Calculated properties

crystal  space group  system  method  result
Co5Pd8S14  C222  double counting: fixed, bands: pbesol, kelvin: 600  PBEsol+DMFT at 600 K with a fixed double counting  DMFT magnetic-ion character of the band-edge states (lesser of the two edge values, 0 if there is no gap or a broad band defines it) 0.00 %
Ca2ZnP2  Cmc21  -  r2SCAN  ⟨ħω_LO⟩ 38 meV